{"compound": "1T-titanium(IV) telluride", "space_group": "P-3m1, #164", "system": "-3% (11-20) biaxial strain", "method": "r²SCAN+D3(BJ)", "strain normal to the (11-20) plane [%]": 1.400}
{"compound": "AlLiRb2F6", "space_group": "P-3m1, #164", "system": "-1% (11-20) biaxial strain", "method": "DFT-HSE06", "strain normal to the (11-20) plane [%]": 0.437}